Simulation summary

monoclinic Pt₄Pd₃V₂ (space group C2/m) by r2SCAN -> maximum integrated spin magnetization within an atomic sphere 1.35 Bohr magnetons
tetragonal IrRh₁₄Mn (space group P4/mmm) by r2SCAN -> maximum integrated spin magnetization within an atomic sphere 3.79 Bohr magnetons
hexagonal Mn₆ZrSi₆ (space group P6/mmm) by r2SCAN -> maximum integrated spin magnetization within an atomic sphere 2.22 Bohr magnetons
orthorhombic PuSr₂O₄ (space group Pbam) by r2SCAN+U -> maximum integrated spin magnetization within an atomic sphere 3.53 Bohr magnetons, ΔE (lowest non-altermagnetic order minus lowest altermagnetic order) -4.7 meV per magnetic atom
monoclinic IrCuF₆ (space group C2/c) by r2SCAN+U -> maximum integrated spin magnetization within an atomic sphere 0.78 Bohr magnetons, ΔE (lowest non-altermagnetic order minus lowest altermagnetic order) -5.0 meV per magnetic atom
monoclinic IrCdSr₂O₆ (space group P2₁/c) by r2SCAN -> maximum integrated spin magnetization within an atomic sphere 1.17 Bohr magnetons, ΔE (lowest non-altermagnetic order minus lowest altermagnetic order) -1.6 meV per magnetic atom
orthorhombic NpPb₂O₅ (space group Immm) by r2SCAN+U -> maximum integrated spin magnetization within an atomic sphere 1.07 Bohr magnetons
orthorhombic C₆H₈MnN₈O₄ (space group Pnnm) by r2SCAN+rVV10 -> maximum integrated spin magnetization within an atomic sphere 4.21 Bohr magnetons, ΔE (lowest non-altermagnetic order minus lowest altermagnetic order) -6.2 meV per magnetic atom
monoclinic AuMnF₆ (space group C2/c) by r2SCAN+U -> maximum integrated spin magnetization within an atomic sphere 2.58 Bohr magnetons, ΔE (lowest non-altermagnetic order minus lowest altermagnetic order) -1.8 meV per magnetic atom
monoclinic FeMg₅O₆ (space group C2/m) by r2SCAN+U -> maximum integrated spin magnetization within an atomic sphere 3.46 Bohr magnetons
orthorhombic Sc₈Ni₂BaO₁₅ (space group Cmc2₁) by r2SCAN+U -> maximum integrated spin magnetization within an atomic sphere 1.68 Bohr magnetons, average spin splitting in the highest 1 eV of occupied states 0.015 eV, mean spin splitting ⟨ΔE_s⟩ of the empty bands (lowest 1 eV) 0.012 eV
tetragonal SrAl₂Cm₂O₇ (space group I4/mmm) by r2SCAN -> maximum integrated spin magnetization within an atomic sphere 6.39 Bohr magnetons
orthorhombic AlCo₄Sc₃ (space group Pmmm) by r2SCAN -> maximum integrated spin magnetization within an atomic sphere 1.12 Bohr magnetons
Tl3Ce2ZrSe6 (space group C2/m) by r2SCAN+rVV10 -> maximum integrated spin magnetization within an atomic sphere 1.06 Bohr magnetons